compound, space group, method, result
MnSn3S6, P21/m, r2SCAN, volume per atom 22.4 Å3/atom
Sc5HfIn4, P4/mmm, r2SCAN, mean atoms-in-molecules (AIM) charge on Sc 1.24 e; mean atoms-in-molecules (AIM) charge on Hf -1.21 e; mean atoms-in-molecules (AIM) charge on In -1.25 e
BaZn12, I4/mmm, r2SCAN, calculated E_g 0.00 eV
KH2S4, P1, r2SCAN+rVV10 shifted to the HSE06 gap, refractive index at 589 nm at 46° to the c axis 1.99; RI at 589 nm (vibration direction 8° from b) 2.38; principal refractive index at 589 nm (38° from a) 2.46